{"formula": "K2HgO2", "sg": "I4/mmm", "xc": "r²SCAN", "density [g/cm^3]": 4.86, "formation energy with respect to competing phases [meV/atom]": -239, "cohesive energy Ec [eV per atom]": 2.77}
{"formula": "Pb2Si3O8", "sg": "I-43m", "xc": "r²SCAN", "density [g/cm^3]": 5.61, "formation energy with respect to competing phases [meV/atom]": 186, "cohesive energy Ec [eV per atom]": 5.59}
{"formula": "LiCaLaN2", "sg": "P3m1", "xc": "r2SCAN+rVV10", "density [g/cm^3]": 4.51, "formation energy with respect to competing phases [meV/atom]": 36, "cohesive energy Ec [eV per atom]": 4.62}
{"formula": "Li11Ge2Si2", "sg": "C2/m", "xc": "r2SCAN+rVV10", "density [g/cm^3]": 2.08, "cohesive energy Ec [eV per atom]": 2.62, "total density of states (TDOS) at EF [per eV per atom]": 0.202}
{"formula": "Mg3Pt5O8", "sg": "P-4m2", "xc": "r²SCAN", "density [g/cm^3]": 10.41, "formation energy with respect to competing phases [meV/atom]": 249, "cohesive energy Ec [eV per atom]": 4.72, "total density of states (TDOS) at EF [per eV per atom]": 0.09}
{"formula": "CdCl2", "sg": "I-42d", "xc": "r2SCAN+rVV10", "density [g/cm^3]": 3.61, "formation energy with respect to competing phases [meV/atom]": 120, "cohesive energy Ec [eV per atom]": 2.63, "measured": "CdCl2 (R-3m): density 4.047 g/cm³ (298 K, specific gravity), cohesive energy 2.57 eV per atom (heats of formation)"}
{"formula": "Heusler Ni2TiGa", "sg": "Fm-3m", "xc": "r²SCAN", "density [g/cm^3]": 7.87, "cohesive energy Ec [eV per atom]": 4.76, "total density of states (TDOS) at EF [per eV per atom]": 0.84}
{"formula": "VCrB4", "sg": "R-3m", "xc": "r²SCAN", "density [g/cm^3]": 5.21, "cohesive energy Ec [eV per atom]": 6.04, "total density of states (TDOS) at EF [per eV per atom]": 0.387}
{"formula": "WO3", "sg": "Pna21", "xc": "r2SCAN+D4", "density [g/cm^3]": 7.31, "measured": "WO3 (P21/c): density 7.16 g/cm³ (specific gravity)"}
{"formula": "Pr2PbN", "sg": "P63/mmc", "xc": "r²SCAN", "density [g/cm^3]": 8.43, "formation energy with respect to competing phases [meV/atom]": 50, "total density of states (TDOS) at EF [per eV per atom]": 0.31}
{"formula": "K2(NH3)H2", "sg": "Cm", "xc": "GGA-PBE", "density [g/cm^3]": 1.27, "cohesive energy Ec [eV per atom]": 2.55}
{"formula": "Hf3GeB4", "sg": "P-6m2", "xc": "GGA-PBE", "density [g/cm^3]": 11.06, "formation energy with respect to competing phases [meV/atom]": 33, "cohesive energy Ec [eV per atom]": 6.88, "total density of states (TDOS) at EF [per eV per atom]": 0.19}
{"formula": "Rh6Ga3Si", "sg": "Pmn2_1", "xc": "r²SCAN", "density [g/cm^3]": 10.51, "formation energy with respect to competing phases [meV/atom]": 22, "cohesive energy Ec [eV per atom]": 5.25, "total density of states (TDOS) at EF [per eV per atom]": 0.42}
{"formula": "BaGeO3", "sg": "P212121", "xc": "r²SCAN", "density [g/cm^3]": 5.02, "formation energy with respect to competing phases [meV/atom]": 15, "cohesive energy Ec [eV per atom]": 5.37, "measured": "BaGeO3 (hexagonal): density 4.73 g/cm³"}
{"formula": "NiGaSb", "sg": "R-3m", "xc": "r²SCAN", "density [g/cm^3]": 7.75, "cohesive energy Ec [eV per atom]": 3.54, "total density of states (TDOS) at EF [per eV per atom]": 0.393}
{"formula": "NaYMn2O6", "sg": "R32", "xc": "r²SCAN", "density [g/cm^3]": 5.26, "formation energy with respect to competing phases [meV/atom]": 69, "cohesive energy Ec [eV per atom]": 5.33}
{"formula": "FeCl3", "sg": "Cm", "xc": "r2SCAN+rVV10", "density [g/cm^3]": 2.87, "formation energy with respect to competing phases [meV/atom]": 45, "cohesive energy Ec [eV per atom]": 3.32, "measured": "FeCl3 (R-3): cohesive energy 1180.8 kJ/mol, or 3.0595 eV per atom (298 K); FeCl3 (molysite, R-3): density 2.9 g/cm³ (measured specific gravity)"}
{"formula": "Mn2TiO5", "sg": "Cmc2_1", "xc": "r2SCAN+U", "density [g/cm^3]": 4.29, "formation energy with respect to competing phases [meV/atom]": 58}
{"formula": "cotunnite-type MnF2", "sg": "Pnma", "xc": "r2SCAN+U+rVV10", "density [g/cm^3]": 4.84, "formation energy with respect to competing phases [meV/atom]": 35, "measured": "MnF2 (P42/mnm): density 3.98 g/cm³ (single crystal)"}
{"formula": "FeCrO(PO4)", "sg": "C2/c", "xc": "r2SCAN+U", "density [g/cm^3]": 4.12, "formation energy with respect to competing phases [meV/atom]": 5}
{"formula": "SrLaMgReO6", "sg": "P2_1", "xc": "r²SCAN", "density [g/cm^3]": 7.13, "formation energy with respect to competing phases [meV/atom]": 33, "cohesive energy Ec [eV per atom]": 6.05, "total density of states (TDOS) at EF [per eV per atom]": 0.05}
{"formula": "LaEuO2Se", "sg": "Cmcm", "xc": "r²SCAN", "density [g/cm^3]": 6.71, "formation energy with respect to competing phases [meV/atom]": 30, "cohesive energy Ec [eV per atom]": 5.92, "total density of states (TDOS) at EF [per eV per atom]": 0.97}
{"formula": "Cs2BiF5", "sg": "P4/mmm", "xc": "r2SCAN+rVV10", "density [g/cm^3]": 4.68, "formation energy with respect to competing phases [meV/atom]": 104, "cohesive energy Ec [eV per atom]": 3.83}
{"formula": "half-Heusler LiAuSb", "xc": "r²SCAN", "density [g/cm^3]": 8.52, "formation energy with respect to competing phases [meV/atom]": -90, "total density of states (TDOS) at EF [per eV per atom]": 0.38}